Calculated properties

Calculations on cubic BSnTi3 (#221) with r²SCAN yield an ε2 at 0.5 eV excluding the intraband (Drude) term of 23, an ε2 at 0.75 eV excluding the intraband (Drude) term of 26, an ε2 at 1 eV excluding the intraband (Drude) term of 22, an ε2 at 1.25 eV excluding the intraband (Drude) term of 20, an ε2 at 1.5 eV excluding the intraband (Drude) term of 18 and an ε2 at 2 eV excluding the intraband (Drude) term of 18. With r²SCAN, we obtain for tetragonal C2LaMn2 (#139) an ε2 at 3 eV excluding the intraband (Drude) term of 9.9 and an ε2 at 5 eV excluding the intraband (Drude) term of 11. With r²SCAN, we obtain for monoclinic ordered Ti2Te2.5S0.5 (#12) an ε2 at 0.5 eV excluding the intraband (Drude) term of 23, an ε2 at 0.75 eV excluding the intraband (Drude) term of 19, an ε2 at 1 eV excluding the intraband (Drude) term of 27, an ε2 at 1.25 eV excluding the intraband (Drude) term of 30, an ε2 at 1.5 eV excluding the intraband (Drude) term of 23 and an ε2 at 2 eV excluding the intraband (Drude) term of 14. With r²SCAN, we obtain for Mo2GaB (P63/mmc) an ε2 at 0.5 eV excluding the intraband (Drude) term of 7.5, an ε2 at 0.75 eV excluding the intraband (Drude) term of 14, an ε2 at 1 eV excluding the intraband (Drude) term of 20, an ε2 at 1.25 eV excluding the intraband (Drude) term of 20, an ε2 at 1.5 eV excluding the intraband (Drude) term of 28 and an ε2 at 2 eV excluding the intraband (Drude) term of 14. Calculations on Y3Te4 (Pbam) with r²SCAN+rVV10 yield an ε2 at 0.5 eV excluding the intraband (Drude) term of 1.7, an ε2 at 0.75 eV excluding the intraband (Drude) term of 5.1, an ε2 at 1 eV excluding the intraband (Drude) term of 4.9, an ε2 at 1.25 eV excluding the intraband (Drude) term of 3.8, an ε2 at 1.5 eV excluding the intraband (Drude) term of 2.9 and an ε2 at 2 eV excluding the intraband (Drude) term of 1.2. With r²SCAN+rVV10, we obtain for tetragonal Bi2Cd (#139) an ε2 at 0.5 eV excluding the intraband (Drude) term of 88, an ε2 at 0.75 eV excluding the intraband (Drude) term of 33, an ε2 at 1 eV excluding the intraband (Drude) term of 21, an ε2 at 1.25 eV excluding the intraband (Drude) term of 32, an ε2 at 1.5 eV excluding the intraband (Drude) term of 24 and an ε2 at 2 eV excluding the intraband (Drude) term of 17. Calculations on tetragonal GePt2SiY (#129) with r²SCAN yield an ε2 at 3 eV excluding the intraband (Drude) term of 11 and an ε2 at 5 eV excluding the intraband (Drude) term of 8.1. With r²SCAN, we obtain for orthorhombic CuNiY (#51) an ε2 at 0.5 eV excluding the intraband (Drude) term of 74, an ε2 at 0.75 eV excluding the intraband (Drude) term of 52, an ε2 at 1 eV excluding the intraband (Drude) term of 32, an ε2 at 1.25 eV excluding the intraband (Drude) term of 24, an ε2 at 1.5 eV excluding the intraband (Drude) term of 24 and an ε2 at 2 eV excluding the intraband (Drude) term of 20. With r²SCAN, we obtain for hexagonal Ni2P2YZr (#194) an ε2 at 3 eV excluding the intraband (Drude) term of 11 and an ε2 at 5 eV excluding the intraband (Drude) term of 10. Calculations on orthorhombic Ag5Pt7 (#25) with r²SCAN yield an ε2 at 0.5 eV excluding the intraband (Drude) term of 142, an ε2 at 0.75 eV excluding the intraband (Drude) term of 72, an ε2 at 1 eV excluding the intraband (Drude) term of 48, an ε2 at 1.25 eV excluding the intraband (Drude) term of 35, an ε2 at 1.5 eV excluding the intraband (Drude) term of 26 and an ε2 at 2 eV excluding the intraband (Drude) term of 17. Calculations on Mg2GeBi (R3m) with r²SCAN+rVV10 yield an ε2 at 0.5 eV excluding the intraband (Drude) term of 7.4, an ε2 at 0.75 eV excluding the intraband (Drude) term of 11, an ε2 at 1 eV excluding the intraband (Drude) term of 16, an ε2 at 1.25 eV excluding the intraband (Drude) term of 15, an ε2 at 1.5 eV excluding the intraband (Drude) term of 12 and an ε2 at 2 eV excluding the intraband (Drude) term of 13. With r²SCAN, we obtain for tetragonal AlPt3 (#127) an ε2 at 0.5 eV excluding the intraband (Drude) term of 55, an ε2 at 0.75 eV excluding the intraband (Drude) term of 50, an ε2 at 1 eV excluding the intraband (Drude) term of 36, an ε2 at 1.25 eV excluding the intraband (Drude) term of 26, an ε2 at 1.5 eV excluding the intraband (Drude) term of 23 and an ε2 at 2 eV excluding the intraband (Drude) term of 31. Calculations on tetragonal MgRh4SnZn2 (#123) with r²SCAN yield an ε2 at 0.5 eV excluding the intraband (Drude) term of 19, an ε2 at 0.75 eV excluding the intraband (Drude) term of 17, an ε2 at 1 eV excluding the intraband (Drude) term of 17, an ε2 at 1.25 eV excluding the intraband (Drude) term of 17, an ε2 at 1.5 eV excluding the intraband (Drude) term of 18 and an ε2 at 2 eV excluding the intraband (Drude) term of 17. With r²SCAN, we obtain for tetragonal Ag2Au3 (#83) an ε2 at 0.5 eV excluding the intraband (Drude) term of 43, an ε2 at 0.75 eV excluding the intraband (Drude) term of 17, an ε2 at 1 eV excluding the intraband (Drude) term of 13, an ε2 at 1.25 eV excluding the intraband (Drude) term of 6.2, an ε2 at 1.5 eV excluding the intraband (Drude) term of 3.1 and an ε2 at 2 eV excluding the intraband (Drude) term of 1.3. Calculations on MgZr6Zn (P4/mmm) with r²SCAN yield an ε2 at 3 eV excluding the intraband (Drude) term of 16 and an ε2 at 5 eV excluding the intraband (Drude) term of 5.5. With r²SCAN, we obtain for Sr2Cu3Ga4Ge (P-4m2) an ε2 at 3 eV excluding the intraband (Drude) term of 11 and an ε2 at 5 eV excluding the intraband (Drude) term of 6.0. Calculations on tetragonal LaNi2B2C (lanthanum nickel borocarbide) (#139) with r²SCAN yield an ε2 at 3 eV excluding the intraband (Drude) term of 9.0 and an ε2 at 5 eV excluding the intraband (Drude) term of 5.9. Calculations on trigonal CZn (#164) with r²SCAN+rVV10 yield an ε2 at 3 eV excluding the intraband (Drude) term of 14 and an ε2 at 5 eV excluding the intraband (Drude) term of 7.8. With r²SCAN, we obtain for Hf2NiSi2 (C2/m) an ε2 at 0.5 eV excluding the intraband (Drude) term of 49, an ε2 at 0.75 eV excluding the intraband (Drude) term of 30, an ε2 at 1 eV excluding the intraband (Drude) term of 27, an ε2 at 1.25 eV excluding the intraband (Drude) term of 22, an ε2 at 1.5 eV excluding the intraband (Drude) term of 20 and an ε2 at 2 eV excluding the intraband (Drude) term of 21. With r²SCAN, we obtain for tetragonal InZn3Zr4 (#123) an ε2 at 3 eV excluding the intraband (Drude) term of 15 and an ε2 at 5 eV excluding the intraband (Drude) term of 7.2. Calculations on Mg5Ag4In (P4/mmm) with r²SCAN yield an ε2 at 3 eV excluding the intraband (Drude) term of 4.4 and an ε2 at 5 eV excluding the intraband (Drude) term of 2.0. With r²SCAN, we obtain for tetragonal GeRh4Zn3 (#139) an ε2 at 3 eV excluding the intraband (Drude) term of 12 and an ε2 at 5 eV excluding the intraband (Drude) term of 4.7. With r²SCAN, we obtain for tetragonal MnRhTa2 (#123) an ε2 at 3 eV excluding the intraband (Drude) term of 21 and an ε2 at 5 eV excluding the intraband (Drude) term of 11. With r²SCAN, we obtain for tetragonal Cu6ScSi2 (#123) an ε2 at 0.5 eV excluding the intraband (Drude) term of 99, an ε2 at 0.75 eV excluding the intraband (Drude) term of 42, an ε2 at 1 eV excluding the intraband (Drude) term of 32, an ε2 at 1.25 eV excluding the intraband (Drude) term of 24, an ε2 at 1.5 eV excluding the intraband (Drude) term of 17 and an ε2 at 2 eV excluding the intraband (Drude) term of 9.8. With r²SCAN, we obtain for tetragonal As2CuY (#129) an ε2 at 0.5 eV excluding the intraband (Drude) term of 25, an ε2 at 0.75 eV excluding the intraband (Drude) term of 19, an ε2 at 1 eV excluding the intraband (Drude) term of 12, an ε2 at 1.25 eV excluding the intraband (Drude) term of 11, an ε2 at 1.5 eV excluding the intraband (Drude) term of 11 and an ε2 at 2 eV excluding the intraband (Drude) term of 12. Calculations on orthorhombic CoSi2Tm (#63) with r²SCAN yield an ε2 at 3 eV excluding the intraband (Drude) term of 12 and an ε2 at 5 eV excluding the intraband (Drude) term of 9.5. Calculations on rhombohedral LaPt3 (#166) with r²SCAN yield an ε2 at 3 eV excluding the intraband (Drude) term of 15 and an ε2 at 5 eV excluding the intraband (Drude) term of 8.3. Calculations on tetragonal Al2GaSc5 (#140) with r²SCAN yield an ε2 at 0.5 eV excluding the intraband (Drude) term of 62, an ε2 at 0.75 eV excluding the intraband (Drude) term of 57, an ε2 at 1 eV excluding the intraband (Drude) term of 42, an ε2 at 1.25 eV excluding the intraband (Drude) term of 27, an ε2 at 1.5 eV excluding the intraband (Drude) term of 23 and an ε2 at 2 eV excluding the intraband (Drude) term of 11. With r²SCAN, we obtain for monoclinic Ir3Rh3Ti2 (#6) an ε2 at 0.5 eV excluding the intraband (Drude) term of 71, an ε2 at 0.75 eV excluding the intraband (Drude) term of 48, an ε2 at 1 eV excluding the intraband (Drude) term of 34, an ε2 at 1.25 eV excluding the intraband (Drude) term of 31, an ε2 at 1.5 eV excluding the intraband (Drude) term of 35 and an ε2 at 2 eV excluding the intraband (Drude) term of 39. Calculations on tetragonal Ca2GeMgN (#123) with r²SCAN yield an ε2 at 3 eV excluding the intraband (Drude) term of 13 and an ε2 at 5 eV excluding the intraband (Drude) term of 7.9. With r²SCAN, we obtain for Sr2Rh2As2N (C2/m) an ε2 at 3 eV excluding the intraband (Drude) term of 6.4 and an ε2 at 5 eV excluding the intraband (Drude) term of 6.0. With r²SCAN, we obtain for orthorhombic BCMn2Sc (#63) an ε2 at 3 eV excluding the intraband (Drude) term of 16 and an ε2 at 5 eV excluding the intraband (Drude) term of 9.9.